First-principles data

## Ca₆HfO₈ in Fm3̄m, Ca-site Zr
r2SCAN, against HSE06's band edges results
defect's donor level, below the conduction-band bottom: 0.84 eV
defect's acceptor level, above the valence-band top: 5.36 eV
defect's deepest level, from the nearer band edge: 1.33 eV

## Sr₂Al₂O₅ in Ima2
SevenNet-0 (machine-learned potential) results
energy of formation: -3.0 eV/atom

## BaPbF₆ in R3̄, F vacancy
r2SCAN with HSE06 band edges results
zero phonon line (hole capture at charge 0): 3.74 eV
relaxation energy (hole capture at charge 0): 1.78 eV
mean phonon energy (hole capture at charge 0): 40 meV
classical barrier to nonradiative capture (hole capture at charge 0): 0.55 eV
emission peak if radiative (hole capture at charge 0): 1.97 eV
emission width at 300 K (hole capture at charge 0): 0.78 eV

## Sr2(O2)F2 in C2/m
r²SCAN results
vibrational free energy (50 K): 47 meV/atom
vibrational free energy (100 K): 44 meV/atom
vibrational free energy (200 K): 31 meV/atom
vibrational free energy (298 K): 9 meV/atom
vibrational free energy (600 K): -101 meV/atom
vibrational free energy (1000 K): -304 meV/atom

## Cu₃NbTe₂Se₂ in Cmm2, (110) facet
RPBE results
remark: relaxed again to a volume 12% larger than its try's
adsorption energy of C by RPBE: 4.27 eV

## Na₂CuAsS₄ in I4̄2m
HISS results
computed band gap: 2.7 eV

## Nb₃Ru₃Ge₂Si in P31m
PET-OMat-S (machine-learned potential) results
volume: 15 Å³/atom

## NaEu₄S₅ in I4/m
HSE results
computed band gap: 0.0 eV

## TaTcIrAl in P-43m
r²SCAN results
density of states within about 0.4 eV of the Fermi level: 0.210 states/eV per atom
energy relative to the F-43m order: 40.23 meV/atom

## C2/m Nb2Se(001) on C2/m MgMoO4(110)
r2SCAN+rVV10 results
remark: this method failed a lab check: work of separation
work of separation: 0.692 J/m²

## wurtzite AlN in P6₃mc, Al-site Ti adjacent to Al-site Y
HSE results
remark: shallow levels aren't counted
highest stable charge: 1 e
lowest stable charge: -1 e

## Pd3Pt2Au in P4/mmm
r2SCAN with spin–orbit coupling results
orbital moments (spins along c, Au): 0.005 μB
orbital moments (spins along [110], Au): 0.008 μB